Calculations on aluminum antimonate (AlSbO$_{4}$) (Pbcn) with G0W0 with the Bethe-Salpeter equation (from r²SCAN) yield a theoretical E$_{g}$^opt (G0W0+BSE) of 3.90 eV, a lowest direct exciton energy (G0W0+BSE) of 3.90 eV and a theoretical electron–hole binding energy counted in the optical gap E$_{opt}$ of 0.28 eV.